Computed values

Q: What does r2SCAN+rVV10 give for monoclinic C$_{12}$H$_{12}$Cl$_{6}$Cu$_{2}$Zr in P2$_{1}$/m?
A: The density-of-states mass of conduction electrons is 11 m_e, the effective DOS N$_{c}$ (T = 300 K) is 8.8e+20 cm⁻³, the spacing of the two lowest CBs is 0.00 eV, the effective mass of holes is 6.8 m_e, the hole density-of-states effective mass is 8.3 m_e and the 300 K effective density of valence-band states N$_{V}$ is 6e+20 cm⁻³.